Calculated properties

## SrZrSe₃ [Pnma, No. 62]
r²SCAN + spin-orbit coupling results
remark: The undoped crystal's own electrons and holes change the coefficient by 10 μV/K or more up to 10¹⁸ per cm³ at 600 K and up to 10¹⁹ at 900 K, and the second set's often at heavier doping and lower temperature too. Those values hang on the gap, and on giving electrons and holes the same relaxation time. r2SCAN usually makes a gap too narrow. HSE06 gives these bands a gap of 0.69 eV
equilibrium electron-hole pair density of the undoped crystal at 300 K: 8.6e+15 cm⁻³
equilibrium electron-hole pair density of the undoped crystal at 600 K: 9.7e+17 cm⁻³
equilibrium electron-hole pair density of the undoped crystal at 900 K: 6.6e+18 cm⁻³

## InI [Cmcm, No. 63]
r²SCAN + spin-orbit coupling results
equilibrium electron-hole pair density of the undoped crystal at 600 K: 1.8e+14 cm⁻³
equilibrium electron-hole pair density of the undoped crystal at 900 K: 2.1e+16 cm⁻³

## CaCu₂O₂ [I4₁/amd, No. 141]
r²SCAN + spin-orbit coupling results
equilibrium electron-hole pair density of the undoped crystal at 900 K: 3.8e+15 cm⁻³

## Heusler Ru₂VGa
HSE06 + spin-orbit coupling results
equilibrium electron-hole pair density of the undoped crystal at 300 K: 1.6e+19 cm⁻³
equilibrium electron-hole pair density of the undoped crystal at 600 K: 3.8e+19 cm⁻³
equilibrium electron-hole pair density of the undoped crystal at 900 K: 7.6e+19 cm⁻³

## Mg₃In₂Se₆ [R3, No. 146]
r²SCAN + spin-orbit coupling results
equilibrium electron-hole pair density of the undoped crystal at 900 K: 4.9e+15 cm⁻³

## CuP₂ [P2₁/c, No. 14]
r²SCAN + spin-orbit coupling results
remark: The undoped crystal's own electrons and holes change the coefficient by 10 μV/K or more up to 10¹⁸ per cm³ at 900 K, and the second set's often at heavier doping and lower temperature too. Those values hang on the gap, and on giving electrons and holes the same relaxation time. r2SCAN usually makes a gap too narrow. HSE06 gives these bands a gap of 1.52 eV
equilibrium electron-hole pair density of the undoped crystal at 600 K: 1.1e+16 cm⁻³
equilibrium electron-hole pair density of the undoped crystal at 900 K: 5.7e+17 cm⁻³

## beta-MoSi₂ [P6₂22, No. 180]
r²SCAN + spin-orbit coupling results
remark: The undoped crystal's own electrons and holes change the coefficient by 10 μV/K or more up to 10¹⁹ per cm³ at 300 K, up to 10²⁰ at 600 K and up to 10²⁰ at 900 K, and the second set's often at heavier doping and lower temperature too. Those values hang on the gap, and on giving electrons and holes the same relaxation time. HSE06 gives these bands a gap of 0.54 eV
equilibrium electron-hole pair density of the undoped crystal at 300 K: 1.2e+18 cm⁻³
equilibrium electron-hole pair density of the undoped crystal at 600 K: 1.5e+19 cm⁻³
equilibrium electron-hole pair density of the undoped crystal at 900 K: 5.2e+19 cm⁻³

## Co₂PdNb₄Se₁₂ [C2/m, No. 12]
r²SCAN + spin-orbit coupling results
remark: The undoped crystal's own electrons and holes change the coefficient by 10 μV/K or more up to 10²⁰ per cm³ at 300 K, up to 10²¹ at 600 K and up to 10²¹ at 900 K, and the second set's often at heavier doping and lower temperature too. Those values, of which some even have their sign reversed, hang on the overlap, and on giving electrons and holes the same relaxation time. r2SCAN can close a real gap
equilibrium electron-hole pair density of the undoped crystal at 300 K: 9.4e+19 cm⁻³
equilibrium electron-hole pair density of the undoped crystal at 600 K: 1.9e+20 cm⁻³
equilibrium electron-hole pair density of the undoped crystal at 900 K: 2.9e+20 cm⁻³

## AgAuTeSe₃ [P2₁/m, No. 11]
r²SCAN + spin-orbit coupling results
remark: The undoped crystal's own electrons and holes change the coefficient by 10 μV/K or more up to 10¹⁹ per cm³ at 300 K, up to 10²⁰ at 600 K and up to 10²⁰ at 900 K, and the second set's often at heavier doping and lower temperature too. Those values hang on the overlap, and on giving electrons and holes the same relaxation time. r2SCAN can close a real gap. HSE06 gives these bands a gap of 0.28 eV
equilibrium electron-hole pair density of the undoped crystal at 300 K: 1.2e+19 cm⁻³
equilibrium electron-hole pair density of the undoped crystal at 600 K: 2.9e+19 cm⁻³
equilibrium electron-hole pair density of the undoped crystal at 900 K: 6e+19 cm⁻³

## Ag₂SeO₄ [Fddd, No. 70]
r²SCAN + spin-orbit coupling results
remark: The undoped crystal's own electrons and holes change the coefficient by 10 μV/K or more up to 10¹⁸ per cm³ at 600 K and up to 10¹⁹ at 900 K, and the second set's often at heavier doping and lower temperature too. Those values, of which some even have their sign reversed, hang on the gap, and on giving electrons and holes the same relaxation time. r2SCAN usually makes a gap too narrow. HSE06 gives these bands a gap of 2.16 eV
equilibrium electron-hole pair density of the undoped crystal at 600 K: 3.6e+16 cm⁻³
equilibrium electron-hole pair density of the undoped crystal at 900 K: 1.1e+18 cm⁻³

## rock-salt AgBr [Fm-3m, No. 225]
r²SCAN + spin-orbit coupling results
remark: The undoped crystal's own electrons and holes change the coefficient by 10 μV/K or more up to 10¹⁸ per cm³ at 900 K, and the second set's often at heavier doping and lower temperature too. Those values hang on the gap, and on giving electrons and holes the same relaxation time. r2SCAN usually makes a gap too narrow. HSE06 gives these bands a gap of 1.92 eV
equilibrium electron-hole pair density of the undoped crystal at 900 K: 4.3e+16 cm⁻³

## CuInSeS [Cc, No. 9]
r²SCAN + spin-orbit coupling results
remark: The undoped crystal's own electrons and holes change the coefficient by 10 μV/K or more up to 10¹⁸ per cm³ at 300 K, up to 10¹⁹ at 600 K and up to 10²⁰ at 900 K, and the second set's often at heavier doping and lower temperature too. Those values, of which some even have their sign reversed, hang on the gap, and on giving electrons and holes the same relaxation time. r2SCAN usually makes a gap too narrow. HSE06 gives these bands a gap of 1.00 eV
equilibrium electron-hole pair density of the undoped crystal at 300 K: 4.2e+16 cm⁻³
equilibrium electron-hole pair density of the undoped crystal at 600 K: 1.5e+18 cm⁻³
equilibrium electron-hole pair density of the undoped crystal at 900 K: 6.7e+18 cm⁻³

## Y₂ScIn₃Te₆ [C2/m, No. 12]
HSE06 + spin-orbit coupling results
equilibrium electron-hole pair density of the undoped crystal at 300 K: 6.1e+18 cm⁻³
equilibrium electron-hole pair density of the undoped crystal at 600 K: 1.8e+19 cm⁻³
equilibrium electron-hole pair density of the undoped crystal at 900 K: 3.4e+19 cm⁻³

## rhombohedral Bi2Se3 [R-3m]
HSE06 + spin-orbit coupling results
equilibrium electron-hole pair density of the undoped crystal at 300 K: 1.4e+17 cm⁻³
equilibrium electron-hole pair density of the undoped crystal at 600 K: 1.9e+18 cm⁻³
equilibrium electron-hole pair density of the undoped crystal at 900 K: 8.3e+18 cm⁻³

## Ba5In4Te4S7 [Imm2]
r²SCAN + spin-orbit coupling results
equilibrium electron-hole pair density of the undoped crystal at 900 K: 1.8e+15 cm⁻³

## monoclinic BaBiO3 [C2/m]
r²SCAN + spin-orbit coupling results
remark: The undoped crystal's own electrons and holes change the coefficient by 10 μV/K or more up to 10¹⁸ per cm³ at 300 K, up to 10²⁰ at 600 K and up to 10²⁰ at 900 K, and the second set's often at heavier doping and lower temperature too. Those values, of which some even have their sign reversed, hang on the gap, and on giving electrons and holes the same relaxation time. r2SCAN usually makes a gap too narrow. HSE06 gives these bands a gap of 0.59 eV
equilibrium electron-hole pair density of the undoped crystal at 300 K: 3.4e+17 cm⁻³
equilibrium electron-hole pair density of the undoped crystal at 600 K: 8.5e+18 cm⁻³
equilibrium electron-hole pair density of the undoped crystal at 900 K: 3.2e+19 cm⁻³

## Ag2GeTe2Se [Cmc21]
r²SCAN + spin-orbit coupling results
remark: The undoped crystal's own electrons and holes change the coefficient by 10 μV/K or more up to 10¹⁸ per cm³ at 300 K, up to 10¹⁹ at 600 K and up to 10²⁰ at 900 K, and the second set's often at heavier doping and lower temperature too. Those values, of which some even have their sign reversed, hang on the gap, and on giving electrons and holes the same relaxation time. r2SCAN usually makes a gap too narrow. HSE06 gives these bands a gap of 0.53 eV
equilibrium electron-hole pair density of the undoped crystal at 300 K: 2.3e+17 cm⁻³
equilibrium electron-hole pair density of the undoped crystal at 600 K: 4.2e+18 cm⁻³
equilibrium electron-hole pair density of the undoped crystal at 900 K: 2.3e+19 cm⁻³

## AuAlTe₂ [Ibam, No. 72]
r²SCAN + spin-orbit coupling results
equilibrium electron-hole pair density of the undoped crystal at 600 K: 7.6e+14 cm⁻³
equilibrium electron-hole pair density of the undoped crystal at 900 K: 4.3e+16 cm⁻³

## Ba2AgSi3 [Fddd]
HSE06 + spin-orbit coupling results
equilibrium electron-hole pair density of the undoped crystal at 300 K: 1.7e+18 cm⁻³
equilibrium electron-hole pair density of the undoped crystal at 600 K: 2.7e+19 cm⁻³
equilibrium electron-hole pair density of the undoped crystal at 900 K: 9.6e+19 cm⁻³

## Ba₂MgAsP [Cmc2₁, No. 36]
HSE06 + spin-orbit coupling results
equilibrium electron-hole pair density of the undoped crystal at 900 K: 4.3e+15 cm⁻³

## Sr₃As₄ [Fdd2, No. 43]
HSE06 + spin-orbit coupling results
equilibrium electron-hole pair density of the undoped crystal at 600 K: 2.2e+15 cm⁻³
equilibrium electron-hole pair density of the undoped crystal at 900 K: 1.9e+17 cm⁻³

## AgBiCr₄O₁₄ [I4, No. 79]
r²SCAN + spin-orbit coupling results
remark: The holes are so heavy that they may hop rather than move in bands, which the calculation assumes
equilibrium electron-hole pair density of the undoped crystal at 900 K: 2.4e+16 cm⁻³

## RbNdTe2 [R-3m]
DFT-HSE06 results
equilibrium electron-hole pair density of the undoped crystal at 900 K: 8.8e+14 cm⁻³

## PdSnSe₄ [C2/m, No. 12]
r²SCAN + spin-orbit coupling results
remark: The undoped crystal's own electrons and holes change the coefficient by 10 μV/K or more up to 10¹⁹ per cm³ at 300 K, up to 10¹⁹ at 600 K and up to 10²⁰ at 900 K, and the second set's often at heavier doping and lower temperature too. Those values, of which some even have their sign reversed, hang on the gap, and on giving electrons and holes the same relaxation time. r2SCAN usually makes a gap too narrow. HSE06 gives these bands a gap of 0.32 eV
equilibrium electron-hole pair density of the undoped crystal at 300 K: 2.5e+18 cm⁻³
equilibrium electron-hole pair density of the undoped crystal at 600 K: 2e+19 cm⁻³
equilibrium electron-hole pair density of the undoped crystal at 900 K: 5.7e+19 cm⁻³

## LiYGa₄ [P-6m2, No. 187]
r²SCAN + spin-orbit coupling results
remark: The undoped crystal's own electrons and holes change the coefficient by 10 μV/K or more up to 10²⁰ per cm³ at 300 K, up to 10²⁰ at 600 K and up to 10²⁰ at 900 K, and the second set's often at heavier doping and lower temperature too. Those values, of which some even have their sign reversed, hang on the overlap, and on giving electrons and holes the same relaxation time. r2SCAN can close a real gap. HSE06 gives these bands no gap
equilibrium electron-hole pair density of the undoped crystal at 300 K: 2.5e+20 cm⁻³
equilibrium electron-hole pair density of the undoped crystal at 600 K: 2.7e+20 cm⁻³
equilibrium electron-hole pair density of the undoped crystal at 900 K: 3.2e+20 cm⁻³

## TaMnFeGe [F-43m, No. 216]
HSE06 + spin-orbit coupling results
equilibrium electron-hole pair density of the undoped crystal at 600 K: 3.7e+14 cm⁻³
equilibrium electron-hole pair density of the undoped crystal at 900 K: 4.1e+16 cm⁻³

## Pt5AlP [P4/mmm]
r²SCAN + spin-orbit coupling results
remark: The undoped crystal's own electrons and holes change the coefficient by 10 μV/K or more up to 10²⁰ per cm³ at 300 K, up to 10²¹ at 600 K and up to 10²¹ at 900 K, and the second set's often at heavier doping and lower temperature too. Those values, of which some even have their sign reversed, hang on the overlap, and on giving electrons and holes the same relaxation time. r2SCAN can close a real gap. HSE06 gives these bands no gap
equilibrium electron-hole pair density of the undoped crystal at 300 K: 1.3e+21 cm⁻³
equilibrium electron-hole pair density of the undoped crystal at 600 K: 1.4e+21 cm⁻³
equilibrium electron-hole pair density of the undoped crystal at 900 K: 1.5e+21 cm⁻³

## BaCa₂BiAs [P4mm, No. 99]
HSE06 + spin-orbit coupling results
equilibrium electron-hole pair density of the undoped crystal at 900 K: 9.6e+15 cm⁻³

## Zn₂Sn₂AsP₃ [C2, No. 5]
r²SCAN + spin-orbit coupling results
remark: The undoped crystal's own electrons and holes change the coefficient by 10 μV/K or more up to 10¹⁸ per cm³ at 900 K, and the second set's often at heavier doping and lower temperature too. Those values hang on the gap, and on giving electrons and holes the same relaxation time. r2SCAN usually makes a gap too narrow. HSE06 gives these bands a gap of 1.37 eV
equilibrium electron-hole pair density of the undoped crystal at 600 K: 9.1e+14 cm⁻³
equilibrium electron-hole pair density of the undoped crystal at 900 K: 5.9e+16 cm⁻³

## half-Heusler ZrNiGe [F-43m]
HSE06 + spin-orbit coupling results
equilibrium electron-hole pair density of the undoped crystal at 600 K: 6.1e+16 cm⁻³
equilibrium electron-hole pair density of the undoped crystal at 900 K: 1.6e+18 cm⁻³

## orthorhombic CuS [Cmcm]
r²SCAN + spin-orbit coupling results
remark: The undoped crystal's own electrons and holes change the coefficient by 10 μV/K or more up to 10²¹ per cm³ at 300 K, up to 10²¹ at 600 K and up to 10²¹ at 900 K, and the second set's often at heavier doping and lower temperature too. Those values hang on the overlap, and on giving electrons and holes the same relaxation time. r2SCAN can close a real gap. HSE06 gives these bands no gap
equilibrium electron-hole pair density of the undoped crystal at 300 K: 7e+21 cm⁻³
equilibrium electron-hole pair density of the undoped crystal at 600 K: 7e+21 cm⁻³
equilibrium electron-hole pair density of the undoped crystal at 900 K: 7e+21 cm⁻³

## TeSe [P1, No. 1]
r²SCAN + spin-orbit coupling results
remark: The undoped crystal's own electrons and holes change the coefficient by 10 μV/K or more up to 10¹⁸ per cm³ at 600 K and up to 10¹⁹ at 900 K, and the second set's often at heavier doping and lower temperature too. Those values hang on the gap, and on giving electrons and holes the same relaxation time. r2SCAN usually makes a gap too narrow. HSE06 gives these bands a gap of 0.86 eV
equilibrium electron-hole pair density of the undoped crystal at 300 K: 1.8e+14 cm⁻³
equilibrium electron-hole pair density of the undoped crystal at 600 K: 1.5e+17 cm⁻³
equilibrium electron-hole pair density of the undoped crystal at 900 K: 2.4e+18 cm⁻³